Q: What does r²SCAN+rVV10 give for mercury cadmium rhenium telluride (Hg3Cd8ReTe12) (space group P1)?
A: The volume is 34 Å³ per atom.

Task: estimate the r²SCAN result for a substitutionally disordered alloy of Zn0.2Mg1.8PN3 (space group Cmc21).
Answer: volume 11 Å³ per atom